PET-MAD-S 1.6 (machine-learned potential) run on TiCuCsN2 in P-4m2 finished: unit cell volume = 89.25 Å³, number of formula units Z = 1, volume per atom = 17.85 Å³
DFT (PBE) run on NbCsCl3 in P6_3/mmc finished: unit cell volume = 294.3 Å³, number of formula units Z = 2, volume per atom = 29.43 Å³
DFT (PBEsol) run on HfO2 in Pnma (remark: doubtful: two programs disagree under PBEsol) finished: cell volume = 137.6 Å³, number of atoms in the cell = 12
PET-OMAD-S (machine-learned potential) run on LiO in P-62m finished: unit-cell volume (12 atoms) = 97.15 Å³, volume per atom = 8.096 Å³
SOGGA run on Ag9Li in P4/mmm finished: cell volume V = 161.6 Å³, number of atoms in the cell = 10, volume per atom = 16.16 Å³
DFT (r2SCAN) run on SnPb5S6 in P2/m finished: cell volume V (Z = 1) = 315.8 Å³
r²SCAN+U+rVV10 run on RbTlMoBr6 in P-31c finished: conventional cell volume = 653.4 Å³, number of formula units Z = 2
hybrid DFT (HSE06) run on Ga2AgMo in P4/mmm finished: unit cell volume = 61.51 Å³, number of atoms in the cell = 4, volume per atom = 15.38 Å³
DFT (r2SCAN) run on La6Ge2N in P21/c finished: unit cell volume (18 atoms) = 535.9 Å³
DFT (PBEsol) run on Mn3MgSeTe3 in C2 finished: unit cell volume = 451.1 Å³, number of formula units Z = 2
DFT (PBEsol) run on W4Ta5 in I4/mmm finished: volume of the conventional unit cell (18 atoms) = 299.7 Å³, volume per atom = 16.65 Å³
r²SCAN+U run on TiMnSiO5 in P-1 finished: cell volume (16 atoms) = 184.0 Å³, volume per atom = 11.50 Å³
SevenNet-0 (machine-learned potential) run on GaHf4Ge in I422 finished: volume of the unit cell (12 atoms) = 235.9 Å³
PET-OMAD-S (machine-learned potential) run on orthorhombic BaH2 finished: volume of the conventional unit cell (Z = 4) = 211.9 Å³
DFT (r2SCAN) run on CuZr5Sb3 in P6_3/mcm finished: unit cell volume (18 atoms) = 374.2 Å³
r²SCAN+rVV10 run on Ir2SiO7 in P222_1 finished: unit cell volume (Z = 8) = 896.0 Å³
DFT (r2SCAN) run on ZnCo in P4/mmm finished: volume of the conventional unit cell (Z = 1) = 24.10 Å³
MS2 run on WV in Pm-3m finished: unit cell volume (Z = 1) = 28.60 Å³
DFT (r2SCAN) run on Cr2W in Fd-3m finished: conventional cell volume = 309.4 Å³, number of formula units Z = 8, volume per atom = 12.89 Å³
DFT (r2SCAN) run on NaCl-type ScAs finished: volume of the conventional unit cell = 164.0 Å³, number of atoms in the cell = 8
PET-OMat-S+D3(BJ) (machine-learned potential) run on TeO2 in P42/mbc finished: unit cell volume (Z = 8) = 387.5 Å³
PET-OMat-S (machine-learned potential) run on Ag5PS4Cl2 in Amm2 finished: unit-cell volume (24 atoms) = 530.9 Å³
DFT (r2SCAN) run on Ag2SiSSe2 in Cmc2_1 finished: unit cell volume (Z = 4) = 559.0 Å³
DFT (r2SCAN) run on Ir2RuRe in P-6m2 finished: conventional cell volume = 56.44 Å³, number of atoms in the cell = 4